Computed values

PBEsol predicts that the W-Nb-Mo-Pt compound W₆Nb₃Mo₃Pt₄ [Fmm2] has a conventional cell volume of 1001 Å³, a number of atoms in the cell of 64 and a volume per atom of 15.64 Å³.

PBEsol gives Hf₂CdC (hafnium cadmium carbide) [R-3m] a cell volume (hexagonal axes, Z = 3) of 204.2 Å³ and a volume per atom of 17.02 Å³.

r²SCAN gives the Sr-Au-Pb compound Sr₆Au₂Pb [Immm] a conventional cell volume of 1333 Å³ and a number of atoms in the cell of 36.

r2SCAN+D3(BJ) predicts that In₂Sc₃P₃N₂ [C2/m] has a unit cell volume (Z = 2) of 335.8 Å³.

r²SCAN predicts that cubic boron antimonide has a unit-cell volume of 145.3 Å³ and a number of atoms in the cell of 8.

PBEsol gives YMn₂Si₂ (yttrium manganese silicide) [I4/mmm] a unit cell volume (Z = 2) of 151.2 Å³ and a volume per atom of 15.12 Å³.

MACE-MPA-0 (machine-learned potential) gives vanadyl molybdate [I4mm] a volume of the conventional unit cell of 242.7 Å³ and a number of atoms in the cell of 14.

rVV10 gives GaB₂N₂As [P3m1] a volume of the conventional unit cell of 145.2 Å³ and a number of atoms in the cell of 12.

PBEsol gives Zn₄InGaO₇ (zinc indium gallium oxide) [P6₃/mmc] a cell volume (Z = 2) of 307.2 Å³.

PBEsol predicts that Fe2P-type palladium silicide has a unit cell volume (Z = 3) of 124.9 Å³.

EAM (force field) gives Ti4CuAl [P4/mmm] a cell volume of 100.3 Å³ and a number of atoms in the cell of 6.

PBEsol predicts that the Ag-Au-Sn compound Ag₃Au₅Sn [Imm2] has a cell volume V (Z = 2) of 314.6 Å³.

PBEsol gives V12Mo2SiGe [Fm-3] a volume of the unit cell (64 atoms) of 853.7 Å³ and a volume per atom of 13.34 Å³.

r²SCAN predicts that Co₆Ge₂P [P-62m] has a unit-cell volume (Z = 1) of 103.1 Å³.

r²SCAN gives hexagonal cesium magnesium trichloride a unit cell volume (10 atoms) of 285.5 Å³.

MACE-MPA-0+D3(BJ) (machine-learned potential) predicts that C₂SbO₃ [C2/m] (remark: doubtful: it relaxed to a cell whose proportions differ from the given one's by over 8%) has a volume of the unit cell (24 atoms) of 356.5 Å³.